First-principles data

Calculations on VGe2 (space group Pnma) with PBEsol yield a volume of the unit cell of 179.1 Å³, a number of atoms in the cell of 12 and a volume per atom of 14.92 Å³.
Calculations on YFe₄Al₈ (space group #139) with r2SCAN yield a conventional cell volume (26 atoms) of 379.9 Å³ and a volume per atom of 14.61 Å³.
Calculations on Hg3S2Se (space group I-4m2) with Stillinger-Weber (force field) yield a unit cell volume of 313.0 Å³ and a number of atoms in the cell of 12.
With r2SCAN, we obtain for Rb₃Sc₇Zr₃S₁₅ (space group #8) a unit cell volume (56 atoms) of 1314 Å³.